CaLa<sub>2</sub>Te<sub>3</sub> (space group P-3m1) by DFT (LDA) -> volume of the unit cell (Z = 1) 188.2 Å³, volume per atom 31.36 Å³
Ba<sub>4</sub>AgCu<sub>2</sub>InO<sub>8</sub> (space group I4/mmm) by DFT-r2SCAN -> unit cell volume 528.0 Å³, number of formula units Z 2
Ac<sub>3</sub>RuIr<sub>2</sub>Sn<sub>3</sub> (space group P-62m) by DFT-r2SCAN -> unit cell volume 221.8 Å³, number of atoms in the cell 9
MnAu<sub>5</sub> (space group P-62m) by DFT-HSE06 -> unit cell volume (Z = 1) 104.6 Å³, volume per atom 17.43 Å³
4H-ZnS (space group P63mc) by PET-OMat-S (machine-learned potential) -> unit-cell volume (Z = 4) 161.7 Å³, volume per atom 20.22 Å³
RuIr (space group R-3m) by DFT-PBEsol -> cell volume (hexagonal axes, Z = 3) 82.22 Å³
ordered Rb<sub>0.4</sub>K<sub>0.6</sub>Cl (space group C2/m) by WC -> volume of the conventional unit cell (20 atoms) 535.6 Å³
elpasolite Cs2LiYCl6 (space group Fm-3m) by DFT-PBEsol -> unit cell volume 1111 Å³, number of atoms in the cell 40
AcMg<sub>2</sub>Pd<sub>2</sub> (space group P4/nmm) by DFT-r2SCAN -> unit cell volume (10 atoms) 227.7 Å³
Ta<sub>6</sub>W<sub>5</sub>Al (space group Immm) by PET-OMat-S (machine-learned potential) -> volume of the unit cell 409.5 Å³, number of atoms in the cell 24
AgInGeTe4 (space group I-4) by DFT-r2SCAN -> volume of the conventional unit cell (Z = 2) 484.1 Å³, volume per atom 34.58 Å³
Heusler Ni2TiGa (space group Fm-3m) by r2SCAN+rVV10 -> conventional cell volume 196.6 Å³, number of atoms in the cell 16